Simulation summary

Calculations on Cs$_{2}$Cu$_{2}$TiSe$_{4}$ [P4$_{2}$/mcm, No. 132] with PET-MAD-S 1.6 (machine-learned potential) yield a volume of the unit cell of 494.7 Å³ and a number of formula units Z of 2.